Calculated properties

r2SCAN+rVV10 run on C14H20N2O4 in C2/c finished: formation energy = -0.28 eV/atom
r2SCAN+rVV10 run on LaYAs₂ in P4/mmm finished: formation energy = -1.78 eV/atom
r2SCAN meta-GGA run on CsMoSbO6 in Ima2 finished: formation energy = -1.99 eV/atom
rev-vdW-DF2 run on AlSbTe in Pnma finished: formation energy = -0.26 eV/atom